hybrid DFT (HSE06) gives CuAu2Zn (P4/mmm) a density of states within about 0.2 eV of the Fermi level of 0.229 states/eV per atom.
DFT-PBEsol predicts that SrYAl₄ (F4̄3m, cubic) (-1% equibiaxial strain in (110)) has a density of states within about 0.2 eV of the Fermi level of 0.569 states/eV per atom, an energy relative to the unstrained cell of 1.932 meV/atom and a mean in-plane stress, positive in tension of -1.535 GPa.